DFT results

formula & space group & theory & result \\
\hline
BaAg2In2 & Pnma, orthorhombic & DFT (r2SCAN) & volume of the unit cell 536.4 Å³; number of formula units Z 4; volume per atom 26.82 Å³ \\
Sn3GeSe4 & Pm & r2SCAN+rVV10 & volume of the unit cell 211.1 Å³; number of atoms in the cell 8 \\